Computed values

## BaIrB (Cmce)
r²SCAN results
resistivity–mean free path product along the worst axis: 51.1 ×10⁻¹⁶ Ω m²

## monoclinic CaCrF5 (C2/c)
r2SCAN+U shifted to the HSE06 gap results
refractive index along the c axis at 589 nm: 1.46
refractive index at 589 nm for light polarized along b: 1.48
refractive index at 589 nm normal to the bc plane: 1.50

## CsSH (I4/m), (101) surface, ending in H over CsS2H, from the bulk band edges
HSE results
surface electron affinity: 0.63 eV

## Tl3SeCl (C2/m), on the lattice of Tl3SCl
r2SCAN+rVV10 results
min. optical phonon freq. at Γ (imag. as negative): 15.36 cm^-1

## TaO2(100)/tetragonal MoO2(101)
r2SCAN+rVV10 results
work of interfacial separation: 3.44 J/m2
shortest nearest-neighbour distance across the interface: 1.97 Å

## trigonal ZrSn2O6 (P-31m), calculated at 300 K
r²SCAN results
κL along a: 18 W/m-K
b-direction phonon thermal conductivity kph: 18 W/m-K
lattice thermal conductivity along the c axis: 16 W/m-K

## monoclinic Sc6As2P3Se (C2/m)
r²SCAN results
imaginary part of the interband dielectric function at 0.5 eV: 1.0
imaginary part of the interband dielectric function at 0.75 eV: 1.4
imaginary part of the interband dielectric function at 1 eV: 3.6
imaginary part of the interband dielectric function at 1.25 eV: 7.7
imaginary part of the interband dielectric function at 1.5 eV: 9.5
imaginary part of the interband dielectric function at 2 eV: 11

## tetragonal CaCeBi (I4/mmm)
r2SCAN+rVV10 results
μ_0M_s: 0.22 T